Simulation summary

1. C9H10CeNO12 in P-1, (100) surface, ending in H over O (out of HO), H (out of HO) and 2 O: r2SCAN+rVV10 local magnetic moment of the topmost Ce atoms 0.92 μ_B
2. SrMg4O5 in Pmmn: r2SCAN E_f -2.90 eV atom⁻¹
3. RuAgAs in P4/nmm: r2SCAN intraband plasma frequency 2.85 eV, square root of the mean-square Fermi velocity 4.93 ×10⁵ m/s, ρλ 33.5 ×10⁻¹⁶ Ω m², minimum plasma frequency 1.87 eV, maximum Drude plasma frequency 3.23 eV, product of resistivity and electron mean free path along the most favourable axis 26.3 ×10⁻¹⁶ Ω m²
4. Ti3SnC in Pm-3m: r2SCAN average volume per atom 15.1 A^3/atom
5. RbIBrF in R3m: r2SCAN+rVV10 electron effective mass m* 0.70 m_e
6. RuPt8 in I4/mmm: r2SCAN net magnetization 0.62 μB/atom
7. Pm(0001) [P6_3/mmc] grown on InGaO3(0001) [P6_3/mmc]: r2SCAN+rVV10 (remark: this method failed a lab check: work of separation) ideal work of separation (W_sep) 3.92 J/m^2
8. Mg2Ga2S5 in P-3m1: HSE06 calculated band-gap energy 2.29 eV